Calculated properties

Formula & Space group & System & Functional & Result \\
\hline
triclinic F5 O7 V4 & P1, no. 1 & at 600 K & r²SCAN+U & lattice contribution to the thermal conductivity parallel to a 2.1 W m-1 K-1; lattice contribution to the b-axis thermal conductivity 2.4 W m-1 K-1; lattice thermal conductivity along the c axis 1.9 W m-1 K-1 \\
Ta3NbIn2C2 & P3m1 & - & r²SCAN & wavelength of the reflectance dip 620 nm; dip reflectance 45 % \\
monoclinic Au1 Ba1 O3 Sr1 & C2/m, no. 12 & (20$\bar{1}$) surface, top layer a half-occupied layer of Ba, then O and, on the other side, top layer a half-occupied layer of Ba, then SrAuO & r²SCAN & avg. surface energy γ$_{s}$ 0.79 J m⁻²; average tensile surface stress (τ$_{11}$ + τ$_{22}$)/2 1.7 N/m \\
monoclinic O12 Ru2 Sc1 Sr6 & C2/m, no. 12 & - & r²SCAN & magnetic moment per atom 0.24 μ_B/atom \\